Simulation summary

| compound | symmetry | case | functional | result |
|---|---|---|---|---|
| Y2AuZn4Al3 | P-4m2, tetragonal | - | r2SCAN | distance to the convex hull 78 meV atom⁻¹; cohesive energy (E_coh) 3.29 eV atom⁻¹; density of states at the Fermi energy 0.35 per eV per atom; bare Sommerfeld coefficient 8.3 mJ/(mol K²); crystal density 6.45 g/cm³; E_form (SOC) -0.462 eV atom⁻¹ |
| Pt12AgSn3 | P4/mmm | - | r2SCAN | distance to the convex hull 21 meV atom⁻¹; cohesive energy (E_coh) 5.33 eV atom⁻¹; density of states at the Fermi energy 0.66 per eV per atom; bare Sommerfeld coefficient 25.0 mJ/(mol K²); crystal density 18.04 g/cm³; E_form (SOC) -0.252 eV atom⁻¹ |
| Ti5GeSb2 | I4/mcm | - | r2SCAN | distance to the convex hull 0.0 meV atom⁻¹; cohesive energy (E_coh) 4.71 eV atom⁻¹; density of states at the Fermi energy 0.80 per eV per atom; bare Sommerfeld coefficient 15.12 mJ/(mol K²); crystal density 6.57 g/cm³; E_form (SOC) -0.656 eV atom⁻¹ |
| Ti2Fe3Pt3 | Pmmm, orthorhombic | - | PBEsol+DMFT | Sommerfeld coefficient γ 84.80 mJ/(mol K²) |
| ScVO3 | R-3 | - | r²SCAN+U | heat capacity at 50 K and constant volume 6.0 J/(mol K); heat capacity at 100 K and constant volume 29.5 J/(mol K); heat capacity at 200 K and constant volume 73.0 J/(mol K); heat capacity at 298 K and constant volume 95.0 J/(mol K); heat capacity at 600 K and constant volume 116.0 J/(mol K); heat capacity at 1000 K and constant volume 121.5 J/(mol K) |
| Sr2YPt4Zn3 | P-4m2, tetragonal | - | r2SCAN | distance to the convex hull 74 meV atom⁻¹; cohesive energy (E_coh) 4.30 eV atom⁻¹; density of states at the Fermi energy 0.48 per eV per atom; bare Sommerfeld coefficient 11.3 mJ/(mol K²); crystal density 9.81 g/cm³; E_form (SOC) -0.786 eV atom⁻¹ |
| CmPtP | P-6m2, hexagonal | - | r2SCAN | distance to the convex hull 0.0 meV atom⁻¹; cohesive energy (E_coh) 5.68 eV atom⁻¹; density of states at the Fermi energy 0.26 per eV per atom; bare Sommerfeld coefficient 0.72 ×10⁻⁴ k_B/K per atom; crystal density 13.2 g/cm³; net magnetic moment 7.17 μB per formula unit |
| Sr2Ca2NiCo3 | Pmm2 | 1 + 1 superlattice | PBEsol+DMFT | Sommerfeld coefficient γ 94.96 mJ/(mol K²) |
| Pd8GaTe2 | P-1, triclinic | - | PBEsol+DMFT | Sommerfeld coefficient γ 8.70 mJ/(mol K²) |
| Y2CuIr | P4/mmm, tetragonal | - | PET-OMAD-S (machine-learned potential) | linear CTE α_avg (300 K) 11.56 ×10⁻⁶ K⁻¹; mode-averaged Grüneisen parameter at T = 300 K 1.747; heat capacity at 300 K under constant pressure 98.52 J/(mol K); 298.15 K entropy 163.40 J/(mol K) |
| LiTaRuSi | F-43m | (110) surface, 6.4 Å film | PBEsol+DMFT | Sommerfeld coefficient γ 6.024 mJ/(mol K²) |
| SrIrSn3 | I4mm, tetragonal | - | r2SCAN | distance to the convex hull 8 meV atom⁻¹; cohesive energy (E_coh) 4.26 eV atom⁻¹; density of states at the Fermi energy 0.33 per eV per atom; bare Sommerfeld coefficient 3.90 mJ/(mol K²); crystal density 8.19 g/cm³; E_form (SOC) -0.512 eV atom⁻¹ |
| Mo5Sn | Cmmm, orthorhombic | - | PBEsol+DMFT | Sommerfeld coefficient γ 15.450 mJ/(mol K²) |
| YSn5 | Pmmn, orthorhombic | - | r2SCAN | distance to the convex hull 132 meV atom⁻¹; cohesive energy (E_coh) 3.59 eV atom⁻¹; density of states at the Fermi energy 0.45 per eV per atom; bare Sommerfeld coefficient 6.42 mJ/(mol K²); crystal density 7.16 g/cm³; E_form (SOC) -0.186 eV atom⁻¹ |
| AuScO | P4/nmm, tetragonal | - | PET-MAD, harmonic, on a structure that the potential relaxed and DFT didn't | edge ratio ν_high/ν_low of the lowest-lying vibrational band gap predicted by an ML potential (1 for a gapless spectrum) 1; zero-point vibrational energy (ZPVE) from a machine-learning interatomic potential 47.0 meV atom⁻¹; harmonic lattice entropy at 298 K from ML force field phonons 82.8 J/(mol K) |
| Pt4CoNi | P4/mmm, tetragonal | 1 + 1 superlattice | PBEsol+DMFT | Sommerfeld coefficient γ 68.46 mJ/(mol K²) |
| EuBi2O4Cl | P4/mmm, tetragonal | - | r2SCAN | vibrational entropy at 50 K 24.8 J/(mol K); vibrational entropy at 100 K 72.8 J/(mol K); vibrational entropy at 200 K 157.6 J/(mol K); vibrational entropy at 298 K 221.6 J/(mol K); vibrational entropy at 600 K 349.6 J/(mol K); vibrational entropy at 1000 K 448.8 J/(mol K) |
| CoNiCuAl | F-43m, cubic | - | r2SCAN | distance to the convex hull 108 meV atom⁻¹; cohesive energy (E_coh) 4.45 eV atom⁻¹; density of states at the Fermi energy 0.39 per eV per atom; bare Sommerfeld coefficient 3.68 mJ/(mol K²); crystal density 7.53 g/cm³ |
| Ti2Pt8Ge | Immm, orthorhombic | - | r2SCAN | distance to the convex hull 85 meV atom⁻¹; cohesive energy (E_coh) 6.04 eV atom⁻¹; density of states at the Fermi energy 0.23 per eV per atom; bare Sommerfeld coefficient 5.9 mJ/(mol K²); crystal density 16.8 g/cm³; E_form (SOC) -0.676 eV atom⁻¹ |
| Sr2NiSi3 | Pmm2 | - | PBEsol+DMFT | Sommerfeld coefficient γ 5.328 mJ/(mol K²) |
| NiTaO4 | P2/c, monoclinic | - | r²SCAN+U | heat capacity at 50 K and constant volume 13.2 J/(mol K); heat capacity at 100 K and constant volume 40.2 J/(mol K); heat capacity at 200 K and constant volume 86.4 J/(mol K); heat capacity at 298 K and constant volume 111.6 J/(mol K); heat capacity at 600 K and constant volume 138.0 J/(mol K); heat capacity at 1000 K and constant volume 145.2 J/(mol K) |
| Mg4SeTe3 | Cmmm | - | PET-OMAD-S (machine-learned potential) | lowest Γ-point phonon frequency excluding acoustic modes (imaginary reported as negative) 30.24 cm⁻¹; linear CTE α_avg (300 K) 20.37 ×10⁻⁶ K⁻¹; mode-averaged Grüneisen parameter at T = 300 K 1.942; heat capacity at 300 K under constant pressure 198.48 J/(mol K); 298.15 K entropy 311.20 J/(mol K) |
| YCrOSe2 | C2/m, monoclinic | - | r2SCAN | distance to the convex hull 36 meV atom⁻¹; cohesive energy (E_coh) 5.19 eV atom⁻¹; density of states at the Fermi energy 0.04 per eV per atom; bare Sommerfeld coefficient 0.45 mJ/(mol K²); crystal density 5.94 g/cm³ |
| α-hafnium nitride bromide (HfNBr) | - | - | r²SCAN+rVV10 | vibrational entropy at 50 K 12.3 J/(mol K); vibrational entropy at 100 K 32.4 J/(mol K); vibrational entropy at 200 K 64.2 J/(mol K); vibrational entropy at 298 K 87.0 J/(mol K); vibrational entropy at 600 K 133.8 J/(mol K); vibrational entropy at 1000 K 170.7 J/(mol K) |